Simulation summary

PET-OMat-S+D3(BJ) (machine-learned potential) run on AlGa6As7 [R3m] finished: unit cell volume (hexagonal axes, Z = 3) = 963.0 Å³
DFT-r2SCAN run on tetragonal La2Ni4Ge3P [P-4m2] finished: unit cell volume (Z = 1) = 167.3 Å³